Calculated properties

crystal, space group, theory, net spin moment [μB/atom]
Tl3Fe2Mo2O13, Cm, r²SCAN+U, 0.00
Cs3RbPb4, "Cmcm, #63", DFT-r2SCAN, 0.00
SrSnSiS4, Ama2, r²SCAN+rVV10, 0.00
CaWO4, "I41/a, #88", DFT-r2SCAN, 0.00
RbLi2TaO4, "Ama2, #40", DFT-r2SCAN, 0.00
LiMgGaH6, C2, DFT-PBEsol, 0.00
2H-LiNbSe2, -, DFT-r2SCAN, 0.00
ScBe2Si2, "P-3m1, #164", DFT-r2SCAN, 0.00